Simulation summary

VCoRhSn in #216, double counting: fixed, bands: r2scan, kelvin: 600
functional: r²SCAN+DMFT at 600 K with a fixed double counting, paramagnetic
energy gap from paramagnetic DMFT: 0.0 eV
largest persistent on-site moment along one axis in the paramagnetic DMFT solution: 0.81 Bohr magnetons
largest instantaneous local magnetic moment along one axis from DMFT: 1.89 Bohr magnetons